Simulation summary

We ran r²SCAN+rVV10 on C₁₅H₁₅F₂NO₃ [P1̄] and found that its formation energy relative to the convex hull is 243 meV/atom, its atomisation energy per atom is 4.93 eV/atom and its mass density is 1.51 g/cm³. When (C₄H₈N₁₀)Cl₂·2H₂O [P1̄] is calculated with r²SCAN+rVV10, the formation energy relative to the convex hull is 252 meV/atom, the atomisation energy per atom is 4.11 eV/atom and the mass density is 1.74 g/cm³. When Tl₄HgCl₄ [I4/m] is calculated with r²SCAN+rVV10, the formation energy relative to the convex hull is 116 meV/atom, the atomisation energy per atom is 2.68 eV/atom, the mass density is 6.18 g/cm³ and the formation energy per atom including spin-orbit coupling is -0.882 eV/atom. We ran r²SCAN+rVV10 on K3Sb [P63/mmc] and found that its formation energy relative to the convex hull is 0.0 meV/atom, its atomisation energy per atom is 1.94 eV/atom, its mass density is 2.36 g/cm³ and its formation energy per atom including spin-orbit coupling is -0.552 eV/atom. Measurements on it find a density of 2.35 g/cm³ (hexagonal, calculated density) and a formation enthalpy of -188 kJ/mol (hexagonal DO18, 298 K). We ran r²SCAN+rVV10 on RbTlPbS2 [C2/m] and found that its formation energy relative to the convex hull is 90 meV/atom, its atomisation energy per atom is 3.22 eV/atom, its mass density is 5.73 g/cm³ and its formation energy per atom including spin-orbit coupling is -0.680 eV/atom. When IrBrCl₂ [C2/m] is calculated with r²SCAN+rVV10, the formation energy relative to the convex hull is 2 meV/atom, the atomisation energy per atom is 3.56 eV/atom, the mass density is 6.08 g/cm³ and the formation energy per atom including spin-orbit coupling is -0.646 eV/atom. When Ba₂ErNbO₆ (barium erbium niobate) [Fm3̄m] is calculated with r²SCAN (remark: 4f levels left out), the formation energy relative to the convex hull is 0.0 meV/atom and the mass density is 7.02 g/cm³. We ran r²SCAN on Na₂CuSi₄O₁₀ [P1̄] and found that its formation energy relative to the convex hull is 7 meV/atom, its atomisation energy per atom is 5.72 eV/atom and its mass density is 2.97 g/cm³. In the lab, it shows a density of 2.9 g/cm³ (litidionite type, triclinic, single crystal). When LiHgI₃ [Cmc2₁] is calculated with r²SCAN+rVV10, the formation energy relative to the convex hull is 4 meV/atom, the atomisation energy per atom is 2.09 eV/atom, the mass density is 5.63 g/cm³ and the formation energy per atom including spin-orbit coupling is -0.735 eV/atom. When aluminogermanate sodalite Na₄Al₃Ge₃O₁₂I is calculated with r²SCAN, the formation energy relative to the convex hull is 0.0 meV/atom, the atomisation energy per atom is 5.07 eV/atom, the mass density is 3.05 g/cm³ and the formation energy per atom including spin-orbit coupling is -2.370 eV/atom. When AgCrSe2 [P63/mmc] is calculated with r²SCAN, the formation energy relative to the convex hull is 11 meV/atom, the atomisation energy per atom is 3.42 eV/atom and the mass density is 5.78 g/cm³. When NiC₄N₆ (Ni(dca)2) [P4₂/mnm] is calculated with r²SCAN, the formation energy relative to the convex hull is 323 meV/atom, the atomisation energy per atom is 5.49 eV/atom and the mass density is 1.96 g/cm³. We ran r²SCAN+rVV10 on AcBiOSe₂ [P4/nmm] and found that its formation energy relative to the convex hull is 0.0 meV/atom, its atomisation energy per atom is 4.86 eV/atom, its mass density is 7.79 g/cm³ and its formation energy per atom including spin-orbit coupling is -1.883 eV/atom. We ran r²SCAN on Li₂EuGeS₄ [I4̄2m] and found that its formation energy relative to the convex hull is 0.0 meV/atom, its atomisation energy per atom is 4.04 eV/atom and its mass density is 3.70 g/cm³. In experiments on it, the density is 3.694 g/cm³ (tetragonal, 173 K, calculated from X-ray cell). We ran r²SCAN on InVO₄ (indium orthovanadate) [C2/m] and found that its formation energy relative to the convex hull is 112 meV/atom, its atomisation energy per atom is 5.24 eV/atom and its mass density is 4.86 g/cm³. In experiments on InVO4 (phase not stated), the density is 4.61 g/cm³ (crystalline phase). When RbGaZrBr₆ [P3̄1c] is calculated with r²SCAN+rVV10, the formation energy relative to the convex hull is 70 meV/atom, the atomisation energy per atom is 3.52 eV/atom and the mass density is 3.67 g/cm³. We ran r²SCAN+rVV10 on C4H14F4N2Si [P21/c] and found that its formation energy relative to the convex hull is 49 meV/atom, its atomisation energy per atom is 4.18 eV/atom and its mass density is 1.65 g/cm³. We ran r²SCAN+rVV10 on K3SbI6 [P21/c] and found that its formation energy relative to the convex hull is 21 meV/atom, its atomisation energy per atom is 2.58 eV/atom, its mass density is 3.93 g/cm³ and its formation energy per atom including spin-orbit coupling is -1.137 eV/atom. When CeBS₃ (cerium(III) thioborate) [Pna2₁] is calculated with r²SCAN, the formation energy relative to the convex hull is 0.0 meV/atom, the atomisation energy per atom is 5.29 eV/atom and the mass density is 3.95 g/cm³. We ran r²SCAN+U on CsRb₂UBr₆ [P2₁/c] and found that its formation energy relative to the convex hull is 26 meV/atom and its mass density is 3.94 g/cm³. We ran r²SCAN on LaAcO₂Se [I4mm] and found that its formation energy relative to the convex hull is 7 meV/atom, its atomisation energy per atom is 6.51 eV/atom, its mass density is 7.28 g/cm³ and its formation energy per atom including spin-orbit coupling is -3.372 eV/atom. We ran r²SCAN on V₅GaSn₂ [I4/mcm] and found that its formation energy relative to the convex hull is 40 meV/atom, its atomisation energy per atom is 4.25 eV/atom, its mass density is 7.07 g/cm³ and its formation energy per atom including spin-orbit coupling is -0.164 eV/atom. We ran r²SCAN on Mg₅CdS₆ [C2/m] and found that its formation energy relative to the convex hull is 26 meV/atom, its atomisation energy per atom is 3.79 eV/atom and its mass density is 3.26 g/cm³. We ran r²SCAN+rVV10 on NaCaRhCl₆ [P3̄1c] and found that its formation energy relative to the convex hull is 37 meV/atom, its atomisation energy per atom is 3.69 eV/atom and its mass density is 2.90 g/cm³.